{"formula": "MgIrO4", "sg": "P21/c", "xc": "HSE06", "me* (lightest direction) [m₀]": 0.52, "largest principal electron effective mass [m₀]": 11, "me* (DOS) [m₀]": 2.0, "effective density of states in the conduction band at room temperature [per cm³]": 7.2e+19, "effective mass of a hole (m*h) [m₀]": 1.5, "smallest principal hole effective mass [m₀]": 0.93}